Computed values

| compound | space group | theory | result |
|---|---|---|---|
| orthorhombic N1 Ti3 Tl1 | Cmcm | DFT-r2SCAN | unit cell volume (20 atoms) 303.8 Å³ |
| Y2C electride | R-3m | vdW-DF-cx | volume of the unit cell (hexagonal axes, 9 atoms) 202.8 Å³; volume per atom 22.53 Å³ |